ZnCdSnGeAs4 [P1]
functional: r2SCAN
mean distance from Sn to its 4 nearest neighbours: 2.617 Å